Computed values

1. Sr₂CoNpO₆ (P2₁/c): r2SCAN+U E_f -2.96 eV per atom
2. SrLaO₄ (Cm): MACE-MPA-0 (machine-learned potential) E_f -2.57 eV per atom
3. La3Mg2Pt2AuIn (Amm2): DFT (r2SCAN) E_f -0.94 eV per atom
4. CsKPdI₄ (Pmmm): DFT-PBEsol E_f -1.13 eV per atom
5. InGa₃As₃N (Pm): r2SCAN+rVV10 E_f -0.34 eV per atom
6. NpMoO₄(OH)₂ (P-1): r2SCAN+U E_f -2.10 eV per atom
7. haydeeite (Cu₃Mg(OH)₆Cl₂): r2SCAN+U+rVV10 E_f -1.25 eV per atom
8. magnesium germanium diarsenide (Pna2₁): PET-MAD-S 1.6 (machine-learned potential) E_f -0.34 eV per atom